Simulation summary

compound, space group, method, result
Pt2GeSi, Pmc21, GGA-PBEsol, cell volume V 124.4 Å³; number of atoms in the cell 8
monoclinic Ge2WO7, P2_1/c, r2SCAN+rVV10, cell volume V (40 atoms) 398.4 Å³
orthorhombic La3TlIn, Imm2, HSE, cell volume V 331.3 Å³; number of atoms in the cell 10; volume per atom 33.13 Å³
tetragonal Ge2CO2, I-4m2, LDA+U, cell volume V (10 atoms) 114.5 Å³
triclinic AgInSe2, P1, MACE-MPA-0 (machine-learned potential), cell volume V 466.5 Å³; number of atoms in the cell 16; volume per atom 29.16 Å³
orthorhombic ordered CsAuI0.5Cl2.5, Pmm2, r2SCAN+rVV10, cell volume V 624.4 Å³; number of atoms in the cell 20
monoclinic PbCdBr2I2, C2/m, r2SCAN+rVV10, cell volume V 428.4 Å³; number of formula units Z 2
tetragonal K3Tl2Br5, I4/mmm, r²SCAN, cell volume V (20 atoms) 731.8 Å³
tetragonal Cu2IrGa, P4/mmm, GGA-PBEsol, cell volume V (4 atoms) 50.65 Å³; volume per atom 12.66 Å³
hexagonal Ca3ZnAl3Ge2, P-62m, PET-OMat-S (machine-learned potential), cell volume V (9 atoms) 190.3 Å³
cubic Zr2W2O7, Fd-3m, r2SCAN+U, cell volume V 1018 Å³; number of formula units Z 8
Li4C2PN3, Amm2, GGA-PBEsol, cell volume V 287.3 Å³; number of formula units Z 2
cubic ZrZnCuIn, F-43m, LDA+SOC, cell volume V (16 atoms) 259.5 Å³; volume per atom 16.22 Å³
monoclinic NaRb2N, C2, GGA-PBEsol, cell volume V 233.7 Å³; number of atoms in the cell 8
orthorhombic NiPd2F6, Pbca, r2SCAN+U+rVV10, cell volume V 416.5 Å³; number of atoms in the cell 36
trigonal AsP, P3m1, r2SCAN+D4, cell volume V 47.16 Å³; number of atoms in the cell 2
monoclinic Mn2Rh3Ir2, C2/m, r²SCAN, cell volume V 193.2 Å³; number of formula units Z 2; volume per atom 13.80 Å³
orthorhombic SrYSc4Ga2Si2S2, Pmmn, GGA-PBEsol, cell volume V (24 atoms) 480.7 Å³
monoclinic AuSbTe4, C2/m, r2SCAN+rVV10, cell volume V (Z = 2) 368.9 Å³; volume per atom 30.74 Å³
tetragonal Ir2Pd2AlAs, P4mm, GGA-PBE, cell volume V (6 atoms) 95.78 Å³
trigonal AuNiPdSn, P3m1, GGA-PBEsol, cell volume V 70.73 Å³; number of atoms in the cell 4
tetragonal LaRhSi, P4/nmm, GGA-PBE, cell volume V 128.6 Å³; number of atoms in the cell 6
tetragonal CeIr2AlSi, P4/nmm, GGA-PBE, cell volume V (10 atoms) 177.5 Å³
tetragonal GdBeC2, P4_2/mbc, r²SCAN, cell volume V (32 atoms) 354.6 Å³; volume per atom 11.08 Å³